1. Ti$_3$C$_2$Sb in P6$_3$/mmc, (0001) facet: r2SCAN work function Φ 5.22 eV
2. CaLaPd$_2$Cu$_2$ in P$\bar{3}$m1: r2SCAN DOS at the Fermi level 0.30 per eV per atom